Ba2 La3 Ru3 (space group No. 193) | r²SCAN+rVV10 | unit cell volume 460.2 Å³ | number of atoms in the cell 16
Au1 Ba4 Pt2 Zn1 (space group No. 187) | r2SCAN | unit cell volume (Z = 1) 316.1 Å³
Ba1 C1 O3 (space group No. 160) | PBE | unit cell volume (hexagonal axes) 242.5 Å³ | number of atoms in the cell 15 | volume per atom 16.16 Å³
Sc3CrN4 (space group P2/c) | MACE-MPA-0 (machine-learned potential) | unit cell volume 170.6 Å³ | number of atoms in the cell 16
RhBi2 (space group P21/c) | r2SCAN | unit cell volume 297.4 Å³ | number of formula units Z 4
ZnPb2SnTe4 (space group P2/m) | PBEsol | unit cell volume (8 atoms) 239.7 Å³
Ba2 Ca1 O6 W1 (space group No. 87) | HSE06 | unit cell volume (20 atoms) 295.6 Å³ | volume per atom 14.78 Å³
Li1 Nb1 O3 (space group No. 2) | PBEsol | unit cell volume (10 atoms) 122.5 Å³
WV3O8 (space group C2/m) | r2SCAN | unit cell volume (24 atoms) 247.7 Å³ | volume per atom 10.32 Å³
CaPdH (space group P4/mmm) | r2SCAN | unit cell volume 45.63 Å³ | number of atoms in the cell 3 | volume per atom 15.21 Å³
LaAu (space group Pnma) | revPBE | unit cell volume (8 atoms) 228.6 Å³
scheelite-type YAsO4 (space group I41/a) | r2SCAN | unit cell volume 279.8 Å³ | number of formula units Z 4
O3 Pt2 S3 Si2 (space group No. 8) | r²SCAN+rVV10 | unit cell volume 327.4 Å³ | number of atoms in the cell 20
HfVRe (space group Imma) | PET-OMAD-S (machine-learned potential) | unit cell volume (Z = 4) 195.6 Å³
rocksalt CsF (space group No. 225) | r²SCAN+D3 | unit cell volume (8 atoms) 213.9 Å³
Ni2AuCuIn2 (space group P3m1) | PBEsol | unit cell volume (Z = 1) 89.82 Å³
GaSn16(BF4)7F28 (space group Cm) | r²SCAN+rVV10 | unit cell volume 2442 Å³ | number of atoms in the cell 160 | volume per atom 15.26 Å³
Cd1 O2 Sr1 (space group No. 166) | SevenNet-l3i5 (machine-learned potential) | unit cell volume (hexagonal axes, 12 atoms) 186.0 Å³
Cd1 Cl3 F1 Rb2 (space group No. 71) | HSE06 | unit cell volume (Z = 2) 394.5 Å³
Ca3 O1 Zn1 (space group No. 221) | SevenNet-0 (machine-learned potential) | unit cell volume 113.5 Å³ | number of atoms in the cell 5
rocksalt YSe | PBEsol | unit cell volume (Z = 4) 184.2 Å³
Al1 In1 O6 Si2 (space group No. 149) | LDA | unit cell volume 132.7 Å³ | number of atoms in the cell 10 | volume per atom 13.27 Å³
Ba3 Ca3 Li8 N12 Si4 (space group No. 3) | r²SCAN+rVV10 | unit cell volume (30 atoms) 363.9 Å³ | volume per atom 12.13 Å³
Ba1 Hf1 Nb1 O6 Sr1 (space group No. 216) | SevenNet-0 (machine-learned potential) | unit cell volume (Z = 4) 570.5 Å³ | volume per atom 14.26 Å³
Al1 Ir1 Li2 O4 (space group No. 10) | PBEsol | unit cell volume (8 atoms) 71.25 Å³
Fe2SeO6 (space group P42/mnm) | PBEsol (remark: not the ground state) | unit cell volume (Z = 2) 166.6 Å³
Ni1 Si2 Y2 Zn1 (space group No. 25) | PBEsol | unit cell volume (6 atoms) 110.3 Å³
ordered Ba0.25Ca0.75Ge2 (space group No. 155) | HSE06 | unit cell volume (hexagonal axes) 895.1 Å³ | number of atoms in the cell 36
As3 Bi1 Se6 (space group No. 11) | PET-MAD-S 1.6 (machine-learned potential) | unit cell volume 548.2 Å³ | number of atoms in the cell 20
orthorhombic Zr3N4 | r2SCAN | unit cell volume (28 atoms) 330.7 Å³
CuGa2S4 (space group I-4) | MACE-MPA-0 (machine-learned potential) | unit cell volume 289.6 Å³ | number of formula units Z 2 | volume per atom 20.68 Å³
Au1 Sc1 Y2 (space group No. 44) | r2SCAN | unit cell volume (Z = 2) 208.1 Å³